Computed values

crystal	symmetry	functional	volume after relaxation with a machine-learning interatomic potential instead of DFT [Å³ per atom]	formation energy from a machine-learning potential on its own relaxed structure without DFT relaxation [eV atom⁻¹]	MLP-predicted formation energy with respect to competing phases for a structure relaxed by the MLP only, without DFT [meV per atom]
monoclinic Hg<sub>3</sub>Ga<sub>2</sub>S<sub>2</sub>Cl<sub>4</sub>	C2/m, No. 12	a learned potential, on a structure that the potential relaxed and DFT didn't	25.23	-0.881	-15